DFT results

## Al<sub>5</sub>CuTa<sub>2</sub> [P4/mmm, #123], cell parameters taken from Mo<sub>2</sub>CuAl<sub>5</sub>
GGA-PBEsol results
N(E) within ~0.2 eV of E<sub>F</sub>: 0.554 states/eV per atom

## InMgPt<sub>2</sub> [I4/mmm, #139], -3% (001) biaxial strain
LDA results
N(E) within ~0.2 eV of E<sub>F</sub>: 0.215 states/eV per atom
mean magnitude of the group velocity on the Fermi surface: 11.40 10⁵ m/s
total energy per atom referenced to zero strain: 24.14 meV per atom
average in-plane stress (tensile positive): -8.522 GPa

## CuGaMn<sub>2</sub> [P4/mmm, #123]
LDA results
N(E) within ~0.2 eV of E<sub>F</sub>: 1.085 states/eV per atom
mean magnitude of the group velocity on the Fermi surface: 2.451 10⁵ m/s
spin polarization ratio near the Fermi energy: 31.17 %
largest atomic spin magnetic moment: 2.057 Bohr magnetons
spin-orbit-induced magnetic anisotropy energy (positive for an easy axis): 0.121 meV per atom
magnetocrystalline anisotropy energy per unit volume (positive values favor an easy axis): 1.659 MJ/m³

## BaYTi2O6 [P4/mmm]
r²SCAN results
N(E) within ~0.2 eV of E<sub>F</sub>: 0.269 states/eV per atom

## GeNbTa [I4/mmm, #139]
rev-vdW-DF2+SOC results
N(E) within ~0.2 eV of E<sub>F</sub>: 0.555 states/eV per atom

## BPd<sub>2</sub> [Pnnm, #58], -3.6% (100) biaxial strain
optB88-vdW results
N(E) within ~0.2 eV of E<sub>F</sub>: 0.270 states/eV per atom
total energy per atom referenced to zero strain: 15.53 meV per atom
average in-plane stress (tensile positive): -5.569 GPa

## La2Pd2Tl [P4/mbm]
OFR2 results
remark: doubtful
N(E) within ~0.2 eV of E<sub>F</sub>: 0.554 states/eV per atom

## Ge<sub>5</sub>Sn<sub>3</sub> [P-4m2, #115], +0.75% (110) biaxial strain
GGA-PBEsol results
N(E) within ~0.2 eV of E<sub>F</sub>: 0.069 states/eV per atom
total energy per atom referenced to zero strain: 0.880 meV per atom
average in-plane stress (tensile positive): 0.674 GPa

## CoFe<sub>2</sub> [P-3m1, #164]
PBEsol+SOC results
N(E) within ~0.2 eV of E<sub>F</sub>: 0.729 states/eV per atom
largest atomic spin magnetic moment: 2.498 Bohr magnetons
largest absolute orbital contribution to an atom's magnetic moment: 0.082 Bohr magnetons

## W2SiC [Imm2]
r²SCAN results
N(E) within ~0.2 eV of E<sub>F</sub>: 0.230 states/eV per atom
mean magnitude of the group velocity on the Fermi surface: 4.734 10⁵ m/s

## Au<sub>5</sub>Ni<sub>4</sub> [C2/m, #12]
GGA-PBEsol results
remark: doubtful
N(E) within ~0.2 eV of E<sub>F</sub>: 1.262 states/eV per atom
spin polarization ratio near the Fermi energy: -54.94 %

## Ba<sub>4</sub>Mg<sub>5</sub>Y [P4/mmm, #123]
HSE results
N(E) within ~0.2 eV of E<sub>F</sub>: 0.688 states/eV per atom

## CuTlTe2 [I-42d], +2.25% shear strain between [100] and [001]
GGA-PBEsol results
N(E) within ~0.2 eV of E<sub>F</sub>: 0.135 states/eV per atom
total energy per atom referenced to zero strain: 1.138 meV per atom
shear stress σ<sub>s</sub>: 0.516 GPa

## AuSnBi [C2]
WC results
N(E) within ~0.2 eV of E<sub>F</sub>: 0.461 states/eV per atom

## Y2BiO2 [I4/mmm], at 2.5 GPa
LDA results
N(E) within ~0.2 eV of E<sub>F</sub>: 0.117 states/eV per atom

## AlCNb<sub>2</sub> [R-3m, #166], -1.5% (0001) biaxial strain
r2SCAN+D3(BJ) results
N(E) within ~0.2 eV of E<sub>F</sub>: 0.593 states/eV per atom
mean magnitude of the group velocity on the Fermi surface: 4.070 10⁵ m/s
total energy per atom referenced to zero strain: 6.728 meV per atom
average in-plane stress (tensile positive): -5.008 GPa

## rock-salt HgTe [Fm-3m]
WC results
N(E) within ~0.2 eV of E<sub>F</sub>: 0.563 states/eV per atom
mean magnitude of the group velocity on the Fermi surface: 8.462 10⁵ m/s

## Ge<sub>2</sub>IrLaMg, thin (100)-oriented layer, film thickness ~12 Å
HSE results
N(E) within ~0.2 eV of E<sub>F</sub>: 0.366 states/eV per atom

## Pd<sub>5</sub>Pt [P-6m2, #187], cell parameters taken from PtAg<sub>5</sub>
GGA-PBEsol results
N(E) within ~0.2 eV of E<sub>F</sub>: 2.602 states/eV per atom
ħω_p (directional average): 5.379 eV
intraband plasma frequency ω<sub>p</sub> (E ∥ ab): 5.621 eV
intraband plasma energy for polarisation parallel to the c axis: 4.859 eV
bulk resistivity × MFP, directional mean: 4.925 10⁻¹⁶ Ω m²
product of resistivity and electron mean free path in the ab plane: 4.232 10⁻¹⁶ Ω m²

## Al<sub>2</sub>Ga<sub>2</sub>N<sub>3</sub>Sb [Cm, #8]
GGA-PBEsol results
N(E) within ~0.2 eV of E<sub>F</sub>: 0.172 states/eV per atom

## PtPdSi4 [R-3m]
optB88-vdW results
N(E) within ~0.2 eV of E<sub>F</sub>: 0.331 states/eV per atom

## Al<sub>4</sub>CoRh<sub>2</sub>Ru [R-3m, #166]
optB88-vdW results
N(E) within ~0.2 eV of E<sub>F</sub>: 0.193 states/eV per atom

## CuLi [Pm-3m, #221], cell parameters taken from PdLi
HSE results
N(E) within ~0.2 eV of E<sub>F</sub>: 0.256 states/eV per atom
mean magnitude of the group velocity on the Fermi surface: 10.94 10⁵ m/s

## C<sub>2</sub>NbTa [P3m1, #156], cell parameters taken from TaNbN<sub>2</sub>
GGA-PBEsol results
N(E) within ~0.2 eV of E<sub>F</sub>: 0.650 states/eV per atom

## Hf2V3Pt [R-3m]
WC results
N(E) within ~0.2 eV of E<sub>F</sub>: 0.837 states/eV per atom

## AuAg [Pmma], (110) surface, 12.2 Å film
v2-sregTM results
N(E) within ~0.2 eV of E<sub>F</sub>: 0.289 states/eV per atom

## InSbSeTe<sub>2</sub> [C2, #5]
r²SCAN results
N(E) within ~0.2 eV of E<sub>F</sub>: 0.088 states/eV per atom

## GaPdSc(001) [Pnma, #62], 3.7 Å thick film
SOGGA results
N(E) within ~0.2 eV of E<sub>F</sub>: 1.227 states/eV per atom

## AlSe<sub>2</sub>Ta<sub>2</sub> [R-3m, #166]
rev-vdW-DF2 results
N(E) within ~0.2 eV of E<sub>F</sub>: 0.467 states/eV per atom

## In<sub>4</sub>IrSc<sub>5</sub> [P4/mmm, #123]
MS0 results
N(E) within ~0.2 eV of E<sub>F</sub>: 0.749 states/eV per atom

## GaIn<sub>2</sub>Sn<sub>3</sub>Sr<sub>2</sub>Zn<sub>2</sub> [C2, #5]
r²SCAN results
N(E) within ~0.2 eV of E<sub>F</sub>: 0.263 states/eV per atom

## Al<sub>2</sub>Co<sub>3</sub>Ni [Cm, #8]
r²SCAN results
N(E) within ~0.2 eV of E<sub>F</sub>: 0.627 states/eV per atom
spin polarization ratio near the Fermi energy: -43.02 %
largest atomic spin magnetic moment: 1.645 Bohr magnetons